First-principles data

compound, symmetry, method, remark, result
Ti5Al2C3 MAX phase, -, r2SCAN, -, "conventional cell volume (hexagonal axes, 30 atoms) 394.2 Å³"
LiIrSe2, P-3m1, r2SCAN, -, unit cell volume 72.44 Å³; number of atoms in the cell 4
Hf1 Mo1 Se4, P-4m2, PET-OMat-S (machine-learned potential), doubtful, volume of the unit cell 133.4 Å³; number of atoms in the cell 6
Ta4 Ti1 W3, Pmmm, r2SCAN, -, unit cell volume (8 atoms) 135.4 Å³